DFT results

r2SCAN+U run on B-phase VO2 finished: saturation magnetisation μ_0M_s = 0.34 T, spin polarisation at the Fermi level = 100 %